DFT results

WC run on hexagonal diamond Si, under biaxial strain of +3% in the (10-10) plane finished: strain energy = 22.81 meV atom⁻¹, mean biaxial stress (tension positive) = 5.716 GPa
PBEsol run on Cd6S5Se (space group Cm), +3% biaxial strain in the (001) plane, other dimensions held (remark: doubtful) finished: strain energy = 15.93 meV atom⁻¹
PBE run on ScAlN2 (space group P-4m2), -2.4% biaxial strain in the (001) plane finished: strain energy = 9.292 meV atom⁻¹, mean biaxial stress (tension positive) = -4.982 GPa
optB88-vdW run on AlBAs2 (space group #115), under uniaxial strain of +1% in the [100] direction finished: strain energy = 0.892 meV atom⁻¹, axial stress under uniaxial loading (tensile positive) = 1.513 GPa